Q: What does r2SCAN give for Pr2Rh3Ge in R-3m (remark: 4f moments left out)?
A: The total spin moment is 0.00 μB per formula unit.

Task: estimate the LDA result for Y5Sn3 in P63/mcm.
Answer: magnetic moment 0.00 μB per formula unit

Q: What does r2SCAN+rVV10 give for Mn2AlN3 in P3m1?
A: The total spin moment per formula unit is 0.00 μB.

Task: estimate the r2SCAN+U result for CrTiO4 in Pna21.
Answer: magnetic moment per formula unit 2.00 μB